TlCuMnCl₆ (C2) / DFT-HSE06 / computed least direct gap: 1.36 eV / computed band gap with spin-orbit coupling: 1.23 eV
Ca₅CoO₆ (C2/m) / DFT-HSE06 / computed least direct gap: 4.31 eV
Rb₂MgBrCl₃ (Immm) / DFT-HSE06 / computed least direct gap: 6.13 eV / computed band gap with spin-orbit coupling: 5.74 eV
Rb₂IBr (R-3m) / DFT-HSE06 / computed least direct gap: 4.88 eV / computed band gap with spin-orbit coupling: 4.55 eV / computed least direct gap with spin-orbit coupling: 4.55 eV
TlBiS₂ (R-3m) / HSE06+D3 / computed least direct gap: 0.74 eV [expt.: band gap 0.4 eV]
cubic Ni₃B₇O₁₃Cl / DFT-HSE06 / computed least direct gap: 4.64 eV
Sr₂RhSbO₆ (P2₁/c) / DFT-r2SCAN / computed least direct gap: 0.83 eV / computed band gap with spin-orbit coupling: 0.79 eV
Ba₃PbZr₂O₉ (P-3m1) / DFT-HSE06 / computed least direct gap: 4.66 eV / computed band gap with spin-orbit coupling: 4.43 eV / computed least direct gap with spin-orbit coupling: 4.69 eV